Calculated properties

SnCu4Sr2Sb3 (P-4m2)
functional: r2SCAN
ρλ along the worst axis: 43.8 ×10⁻¹⁶ Ω m²

Pt4Sr3Ge4 (Immm)
functional: r2SCAN
ρλ along the worst axis: 56.2 ×10⁻¹⁶ Ω m²

La4IrTe2S (P2/m)
functional: r2SCAN+rVV10
ρλ along the worst axis: 41.4 ×10⁻¹⁶ Ω m²

Pt2NiCr (P4/mmm)
functional: r2SCAN
ρλ along the worst axis: 8.74 ×10⁻¹⁶ Ω m²
current spin polarisation P: 23 %

Sc4SbS2 (Cmcm)
functional: r2SCAN
ρλ along the worst axis: 53.1 ×10⁻¹⁶ Ω m²

Ta2S (Pbcm)
functional: r2SCAN
ρλ along the worst axis: 67.9 ×10⁻¹⁶ Ω m²

Rh2Mg (P63/mmc)
functional: r2SCAN
ρλ along the worst axis: 16.4 ×10⁻¹⁶ Ω m²

CrMo2W (P4mm)
functional: r2SCAN
ρλ along the worst axis: 10.3 ×10⁻¹⁶ Ω m²
current spin polarisation P: -24 %

GaCu2Ni2 (C2/m)
functional: r2SCAN
ρλ along the worst axis: 7.59 ×10⁻¹⁶ Ω m²

ZrRh4Zn2Si (P4/mmm)
functional: r2SCAN
ρλ along the worst axis: 38.4 ×10⁻¹⁶ Ω m²

ZnCoY2C (P4/mmm)
functional: r2SCAN
ρλ along the worst axis: 20.2 ×10⁻¹⁶ Ω m²

Ag2V3SbS6 (Amm2)
functional: r2SCAN
ρλ along the worst axis: 51.0 ×10⁻¹⁶ Ω m²

AlAu3 (Pmmn)
functional: r2SCAN
ρλ along the worst axis: 13.7 ×10⁻¹⁶ Ω m²

IrNi3Co6 (P21/m)
functional: r2SCAN
ρλ along the worst axis: 17.0 ×10⁻¹⁶ Ω m²
current spin polarisation P: 69 %

Al2NiCa (Cmcm)
functional: r2SCAN
ρλ along the worst axis: 18.6 ×10⁻¹⁶ Ω m²

Ga2Au4MgLa (R-3m)
functional: r2SCAN
ρλ along the worst axis: 26.7 ×10⁻¹⁶ Ω m²